CaCoF₄ (space group I4₁/a) by r²SCAN+U → volume per atom 12.5 Å^3/atom
SrZn₂Bi₂ (space group P3̄m1) by r²SCAN+rVV10 → volume per atom 28.7 Å^3/atom